Pd2LaGe2 (I4/mmm, No. 139); r²SCAN; CV,m at 50 K: 54.0 J/(mol K); CV,m at 100 K: 94.0 J/(mol K); CV,m at 200 K: 115.5 J/(mol K); CV,m at 298 K: 120.5 J/(mol K); CV,m at 600 K: 123.5 J/(mol K); CV,m at 1000 K: 124.5 J/(mol K)
Ag-substituted Cu7In3 (8 of 28 Cu sites); r²SCAN; volume change relative to the constituent elements: -8.17 %; ΔfH: -0.0205 eV/atom; decomposition energy (compound minus competing phases): 0.0224 eV/atom
La6Ge2C (P21/c, No. 14); r²SCAN; ΔE_hull: 16 meV atom⁻¹; atomisation energy per atom: 4.90 eV/atom; total DOS at the Fermi energy: 0.50 per eV per atom; unenhanced Sommerfeld coefficient γ: 10.71 mJ/(mol K²); crystallographic density Dx: 5.97 g/cm^3
Al5Co(10-10) (P-3m1, No. 164), 4.9 Å thick; PBEsol+DMFT; linear specific heat coefficient γ: 18.096 mJ/(mol K²)
Zr3MgY2N6 (C2/m, No. 12); r²SCAN; ΔE_hull: 33 meV atom⁻¹; atomisation energy per atom: 6.48 eV/atom; total DOS at the Fermi energy: 0.20 per eV per atom; unenhanced Sommerfeld coefficient γ: 5.6 mJ/(mol K²); crystallographic density Dx: 6.11 g/cm^3
Cu2Ge2Te3 (P31, No. 144); PET-MAD, harmonic, on a structure that the potential relaxed and DFT didn't; edge ratio ν_high/ν_low of the lowest-lying vibrational band gap predicted by an ML potential (1 for a gapless spectrum): 1.06; ZPE (MLIP): 24.8 meV atom⁻¹; vibrational contribution to the entropy at T = 298 K (ML potential): 279.3 J/(mol K)
RhSiSe3Cl (C2/m); PET-MAD, harmonic, on a structure that the potential relaxed and DFT didn't; edge ratio ν_high/ν_low of the lowest-lying vibrational band gap predicted by an ML potential (1 for a gapless spectrum): 1.42; ZPE (MLIP): 36.9 meV atom⁻¹; vibrational contribution to the entropy at T = 298 K (ML potential): 199.2 J/(mol K)
CdGeN2 (I-42d, No. 122); r²SCAN; lattice vibrational entropy at 50 K: 6.8 J/(mol K); lattice vibrational entropy at 100 K: 22.8 J/(mol K); lattice vibrational entropy at 200 K: 54.0 J/(mol K); lattice vibrational entropy at 298 K: 80.4 J/(mol K); lattice vibrational entropy at 600 K: 138.8 J/(mol K); lattice vibrational entropy at 1000 K: 186.8 J/(mol K)
monoclinic WO3 (P21/c, No. 14); r²SCAN; CV,m at 50 K: 11.2 J/(mol K); CV,m at 100 K: 30.8 J/(mol K); CV,m at 200 K: 58.0 J/(mol K); CV,m at 298 K: 72.4 J/(mol K); CV,m at 600 K: 90.0 J/(mol K); CV,m at 1000 K: 96.0 J/(mol K); vs expt.: heat capacity 73.8 J/(mol K) (298 K)
In2RhY (Cmcm, No. 63); PBEsol+DMFT; linear specific heat coefficient γ: 6.712 mJ/(mol K²)
Ir2EuSr7O12 (R32, No. 155); r²SCAN; ΔE_hull: 3 meV atom⁻¹; atomisation energy per atom: 5.42 eV/atom; total DOS at the Fermi energy: 0.37 per eV per atom; unenhanced Sommerfeld coefficient γ: 19.1 mJ/(mol K²); crystallographic density Dx: 6.91 g/cm^3; formation energy with SOC: -2.561 eV/atom
CoZrSc4 (P4/mmm, No. 123); r²SCAN; ΔE_hull: 36 meV atom⁻¹; atomisation energy per atom: 4.50 eV/atom; total DOS at the Fermi energy: 1.00 per eV per atom; unenhanced Sommerfeld coefficient γ: 14.10 mJ/(mol K²); crystallographic density Dx: 4.19 g/cm^3